First-principles data

r2SCAN gives Ni₅CuB₂ (Immm) a conventional cell volume of 155.7 Å³, a number of formula units Z of 2 and a volume per atom of 9.730 Å³.
r2SCAN gives Sm3ReO8 (P21/c) a unit cell volume (48 atoms) of 614.4 Å³.
PET-OMat-S (machine-learned potential) gives ScZnAlO4 (R3m) a volume of the conventional unit cell (hexagonal axes, Z = 3) of 233.8 Å³.
r2SCAN gives Ga₂STe₂ (Imm2) a volume of the unit cell (10 atoms) of 291.8 Å³ and a volume per atom of 29.18 Å³.
r2SCAN predicts that Li2MgH4 (Pbam) has a volume of the conventional unit cell (14 atoms) of 132.0 Å³.
MACE-MPA-0 (machine-learned potential) gives Ti2Ge2O7 (C2/m) (remark: doubtful: it relaxed to a cell whose proportions differ from the given one's by over 8%) a unit-cell volume (22 atoms) of 268.2 Å³.
SevenNet-0+D3(BJ) (machine-learned potential) gives La₂TeSeCl₂ (Pmm2) a cell volume (6 atoms) of 197.5 Å³.
PBEsol predicts that Sc4S (R-3m) has a conventional cell volume (hexagonal axes, Z = 3) of 327.8 Å³ and a volume per atom of 21.85 Å³.
PW91 predicts that NbTaC2 (P4/mmm) has a volume of the conventional unit cell of 45.16 Å³ and a number of formula units Z of 1.
CHGNet 0.3.0 (machine-learned potential) gives Cs₂AgSbBr₆ double perovskite (Fm3̄m) a conventional cell volume (40 atoms) of 1464 Å³.
PBEsol gives Sr2HfNbO6 (P4/mmm) a unit cell volume of 133.6 Å³ and a number of formula units Z of 1.
PBEsol gives SrMgF₄ (P4/mmm) a conventional cell volume of 77.77 Å³ and a number of atoms in the cell of 6.
PET-MAD-S 1.6 (machine-learned potential) predicts that Ga₆SbPSe₄ (C2/m) has a unit cell volume of 485.7 Å³ and a number of atoms in the cell of 24.
r2SCAN+SOC predicts that Y₂Sc₂AlN₅ (C2/m) has a volume of the unit cell (Z = 2) of 242.9 Å³.
PBEsol predicts that TaNb₂N₃ (Amm2) has a cell volume V (Z = 2) of 127.8 Å³.
N12 predicts that VCuAs (P4/nmm) has a cell volume V (Z = 2) of 82.28 Å³ and a volume per atom of 13.71 Å³.